DFT results

spinel zinc indate (Fd-3m) by r2SCAN meta-GGA (remark: no self-trapped carrier was found) => stabilization energy due to electron self-trapping 0.00 eV, self-trapping energy of a metal- or metalloid-centered electron polaron 0.00 eV
y-YDS by r2SCAN meta-GGA => stabilization energy due to electron self-trapping 0.77 eV, energy of the self-trapped electron level below the conduction band edge 3.43 eV, depth of the small electron polaron state localised on yttrium 0.00 eV
LiAgAu<sub>2</sub>Ti<sub>2</sub>O<sub>6</sub> (Ama2) by r2SCAN meta-GGA (remark: no self-trapped carrier was found) => stabilization energy due to electron self-trapping 0.00 eV